Calculated properties

At the r2SCAN meta-GGA level, MoCuFeAl [P4mm] shows a conventional cell volume of 50.57 Å³ and a number of formula units Z of 1.
According to r2SCAN meta-GGA, rhombohedral Fe$_3$CoSi$_4$ [R3] (remark: doubtful) has a conventional cell volume (hexagonal axes, Z = 3) of 259.1 Å³.
At the r2SCAN meta-GGA level, monoclinic CaIn$_2$SiO$_6$ [Cc] shows a conventional cell volume (Z = 4) of 522.9 Å³ and a volume per atom of 13.07 Å³.
According to r2SCAN+U+rVV10, monoclinic In$_2$TiF$_6$ [C2/m] has a conventional cell volume of 304.0 Å³, a number of atoms in the cell of 18 and a volume per atom of 16.89 Å³.
According to GGA-PBEsol, trigonal Ti$_3$CrAl$_2$C$_2$ [P3m1] has a conventional cell volume of 102.6 Å³ and a number of atoms in the cell of 8.
At the r2SCAN meta-GGA level, γ-Y$_2$Si$_2$O$_7$ shows a conventional cell volume (Z = 2) of 283.8 Å³.
At the r2SCAN meta-GGA level, hexagonal LaZnPb [P6$_3$/mmc] shows a conventional cell volume of 326.2 Å³, a number of formula units Z of 4 and a volume per atom of 27.18 Å³.
According to r2SCAN+rVV10, hexagonal Hf$_9$S [P$\bar{6}$m2] has a conventional cell volume of 213.0 Å³ and a number of atoms in the cell of 10.